DFT results

4H-GeC (uniaxial [0001] strain of -4.5%, laterally clamped) was studied in r²SCAN, where its lowest ω_opt(Γ) (< 0 if imaginary) equals 122.5 cm-1, its average high-frequency dielectric constant equals 7.360, its orientationally averaged refractive index in the long-wavelength limit equals 2.713 and its extraordinary minus ordinary refractive index equals -0.059.
SnSTe (No. 12) ((100) plane strained biaxially by -1.6%) was studied in rVV10, where its lowest ω_opt(Γ) (< 0 if imaginary) equals 49.96 cm-1.
Ba2Cr2OSe2F2 (I4/mmm) was studied in r²SCAN (remark: not the ground state), where its lowest ω_opt(Γ) (< 0 if imaginary) equals 59.12 cm-1.
NbMo2 (No. 227) was studied in GGA-PBEsol, where its lowest ω_opt(Γ) (< 0 if imaginary) equals 137.9 cm-1.
Within GGA-PBEsol, NaIrSe2 (No. 164) is found to have a lowest ω_opt(Γ) (< 0 if imaginary) of 116.2 cm-1.
arsenopyrite-type IrN2 (under uniaxial strain of -0.75% in the [100] direction) was studied in PET-OMat-S (machine-learned potential), where its lowest ω_opt(Γ) (< 0 if imaginary) equals 174.0 cm-1.
NpPt (No. 63) ((001) plane strained biaxially by +3%) was studied in GGA-PBEsol, where its lowest ω_opt(Γ) (< 0 if imaginary) equals 47.85 cm-1.
Within SevenNet-l3i5 (machine-learned potential), ordered In0.75Ga0.25P0.25Sb0.75 (No. 6) (shear strain of +3% between the [001] and [010] directions) is found to have a lowest ω_opt(Γ) (< 0 if imaginary) of 30.09 cm-1.
ordered In0.25Ga0.75P0.25As0.75 (No. 160) (under uniaxial strain of +2% in the [1-100] direction) was studied in r²SCAN, where its lowest ω_opt(Γ) (< 0 if imaginary) equals 43.79 cm-1.
SrCuSeF (No. 129) (under uniaxial strain of -1% in the [110] direction) was studied in r²SCAN, where its lowest ω_opt(Γ) (< 0 if imaginary) equals 41.29 cm-1.
Within BEEF-vdW, W2IrCo (P4/mmm) is found to have a lowest ω_opt(Γ) (< 0 if imaginary) of 110.8 cm-1.
Se2S (No. 5) (+1% biaxial strain in (010), no Poisson relaxation) was studied in HSE06+D3, where its lowest ω_opt(Γ) (< 0 if imaginary) equals 81.99 cm-1.
Y8InSe4 (No. 87) was studied in GGA-PBEsol, where its lowest ω_opt(Γ) (< 0 if imaginary) equals 20.18 cm-1.
SnSi5C6 (Pmm2) was studied in r²SCAN, where its lowest ω_opt(Γ) (< 0 if imaginary) equals 143.4 cm-1, its average lattice thermal conductivity at room temperature equals 140.8 W/m-K and its directionally averaged lattice thermal conductivity at room temperature without isotope scattering equals 165.0 W/m-K.
Within r²SCAN, MgScS2 (R-3m) is found to have a lowest ω_opt(Γ) (< 0 if imaginary) of 203.0 cm-1, a phonon-limited basal-plane resistivity at room temperature of 27.51 μΩ-cm, a phonon-induced electrical resistivity in the c direction at room temperature of 59.51 μΩ-cm, a λ_e-ph of 0.367 and an electron mean free path λ (300 K) of 4.930 nm.
AgSn2 (No. 225) ((111) plane strained biaxially by -1.6%) was studied in PET-OMAD-S (machine-learned potential), where its lowest ω_opt(Γ) (< 0 if imaginary) equals 89.28 cm-1.